Calculated properties

1. ScNbNi₂Sn₂ (I-42d, No. 122): r2SCAN meta-GGA net magnetic moment 0.00 μB per formula unit
2. Li₄BaSb₂ (R-3m, No. 166): r²SCAN+rVV10 total magnetic moment 0.00 μB/formula unit
3. Ag₂I₃Br (P-1, No. 2): rev-vdW-DF2 magnetic moment 0.00 μB/formula unit
4. AlV2O4 (Fd-3m): DFT (PBE) net magnetic moment 0.00 μB per formula unit
5. Cr₂Zn (Cmme, No. 67): r2SCAN meta-GGA net moment 0.00 μB/formula unit
6. inverse spinel Fe₃O₄: DFT-LDA magnetic moment 6.04 μB per formula unit
7. Ca2NiAsO6 (P21/m): r²SCAN+U total magnetic moment 0.00 μB/formula unit
8. Li₂ZrN₂ (P-3m1, No. 164): r²SCANh magnetic moment 0.00 μB/formula unit
9. WCrGe (I4/mmm): r2SCAN meta-GGA total magnetic moment 0.00 μB per formula unit
10. Ti2Cu3Al (P63/mmc): r2SCAN meta-GGA magnetic moment 3.04 μB per formula unit
11. FeIr7 (P4/mmm): r2SCAN meta-GGA total spin moment per formula unit 0.00 μB
12. Ag₂MgSiSe₄ (Pc, No. 7): HSE06 hybrid DFT magnetic moment 0.00 μB per formula unit
13. MnCoPt₂Ni₂ (P2/m, No. 10): DFT-LDA (remark: another spin order may be lower) magnetic moment per formula unit 6.40 μB
14. L12 VAl₃: r2SCAN meta-GGA net moment 0.00 μB/formula unit
15. Cs3Ta2As4O12Cl (P21/m): r2SCAN meta-GGA total magnetic moment 0.00 μB/formula unit
16. Mn₃FeSi₄ (R3, No. 146): DFT (PBE) net moment m per formula unit 2.93 μ_B
17. HfMn₅O₆ (P-6, No. 174): DFT (PBEsol) (remark: not the ground state) net moment m per formula unit 19.60 μ_B
18. Zr₂ZnC (P6₃/mmc, No. 194): r2SCAN meta-GGA total magnetic moment 0.00 μB/formula unit
19. chalcopyrite AgAlSe2 (I-42d): r2SCAN meta-GGA magnetic moment per formula unit 0.00 μB
20. Pd4Hg3Te2 (P-4m2): r²SCAN+rVV10 total magnetic moment per formula unit 0.00 μB
21. AlSe (R-3m): HSE06+D3 net moment m per formula unit 0.00 μ_B
22. LiReO₄ (P6₃mc, No. 186): r²SCAN+U total spin moment per formula unit 0.00 μB
23. cubic perovskite KMnF3 (Pm-3m): AM05 (remark: in its own antiferromagnetic order) total magnetic moment 0.00 μB per formula unit
24. CuNi(TeO3)2 (P21/c): r²SCAN+U (remark: the magnetic order is undecided) total magnetic moment per formula unit 0.00 μB